Computed values

Calculations on TiMn₄BeGa₂ (R3m) with r²SCAN yield a net magnetisation per formula unit of 5.1 Bohr magnetons. With r²SCAN, we obtain for ErZnAsO (R-3m) (remark: another spin order may be lower) a net magnetisation per formula unit of 2.93 Bohr magnetons. Calculations on Ca5TeS4 (I4/mmm) with r²SCAN yield a net magnetisation per formula unit of 0.00 Bohr magnetons. With r²SCAN, we obtain for Sr₂₆ScO₂₇ (Fm-3m) a net magnetisation per formula unit of 0.00 Bohr magnetons. Calculations on SrV₃O₉ (C222₁) with r²SCAN (remark: the magnetic order is undecided) yield a net magnetisation per formula unit of 1.00 Bohr magnetons. With r2SCAN+SOC, we obtain for EuHg₃ (P6₃/mmc) (remark: not the ground state) a net magnetisation per formula unit of 7.14 Bohr magnetons. With r2SCAN+rVV10, we obtain for Rb₃Rh₉In₃Sn₈ (P-6m2) a net magnetisation per formula unit of 0.00 Bohr magnetons. With r2SCAN+U, we obtain for BeCoSiO₄ (I2₁2₁2₁) a net magnetisation per formula unit of 0.00 Bohr magnetons. With r²SCAN, we obtain for Ag4Mg3TeO8 (R-3m) a net magnetisation per formula unit of 0.00 Bohr magnetons. Calculations on RuPtCuAl (F-43m) with PBEsol (remark: doubtful) yield a net magnetisation per formula unit of 0.28 Bohr magnetons. Calculations on PrSc₃B₄O₁₂ (R32) with HSE06 (remark: another spin order may be lower) yield a net magnetisation per formula unit of 2.0 Bohr magnetons. Calculations on CoAuO₂ (P6₃/mmc) with r2SCAN+U yield a net magnetisation per formula unit of 0.00 Bohr magnetons. Calculations on RbCoRhS₃ (P2₁/m) with r²SCAN yield a net magnetisation per formula unit of 0.00 Bohr magnetons. With r²SCAN, we obtain for AgBi3S5 (C2/m) a net magnetisation per formula unit of 0.00 Bohr magnetons. With r²SCAN, we obtain for Au₂Al₃Bi (R-3m) a net magnetisation per formula unit of 0.00 Bohr magnetons. Calculations on RhTiTaO6 (P42nm) with r2SCAN+U yield a net magnetisation per formula unit of 0.00 Bohr magnetons. Calculations on KNaLaNbO₅ (P4/nmm) with r²SCAN yield a net magnetisation per formula unit of 0.00 Bohr magnetons. With r²SCAN, we obtain for Cu₁₁Mg₂BeInSn₅Te₂₀ (I-4) a net magnetisation per formula unit of 0.00 Bohr magnetons. With r²SCAN, we obtain for Ti4BN3 (Pm-3m) a net magnetisation per formula unit of 0.00 Bohr magnetons. Calculations on LiCoPbO₄ (Imma) with PBE+U yield a net magnetisation per formula unit of 0.00 Bohr magnetons. Calculations on MnSbO₄ (Cmmm) with r2SCAN+rVV10 yield a net magnetisation per formula unit of 0.00 Bohr magnetons. With AM05, we obtain for SRO (SrRuO₃) (Imma) a net magnetisation per formula unit of 1.83 Bohr magnetons. Calculations on CsCl-type MnRh with HISS (remark: other calculations of this phase find no net moment) yield a net magnetisation per formula unit of 4.85 Bohr magnetons. With r²SCAN, we obtain for Mg4Rh3Ag (R-3m) a net magnetisation per formula unit of 0.00 Bohr magnetons. Calculations on TiNb₂MoN₄ (R3m) with r²SCAN yield a net magnetisation per formula unit of 0.00 Bohr magnetons. With r²SCAN, we obtain for Y₄SbTe₃ (Pm-3m) a net magnetisation per formula unit of 0.00 Bohr magnetons. With r2SCAN+rVV10, we obtain for Zn₂OSe (P3) a net magnetisation per formula unit of 0.00 Bohr magnetons. With r²SCAN, we obtain for WC-type zirconium monotelluride a net magnetisation per formula unit of 0.00 Bohr magnetons. Calculations on BaBiCuF₇ (P-1) with r²SCAN (remark: the magnetic order is undecided) yield a net magnetisation per formula unit of 0.00 Bohr magnetons. Calculations on Zr₃WOs₃ (R-3) with r²SCAN yield a net magnetisation per formula unit of 0.00 Bohr magnetons. Calculations on LiCuO₂ (C2/m) with r²SCAN yield a net magnetisation per formula unit of 0.00 Bohr magnetons. With r2SCAN+rVV10, we obtain for mercuric bromide (HgBr₂) (P-3m1) a net magnetisation per formula unit of 0.00 Bohr magnetons.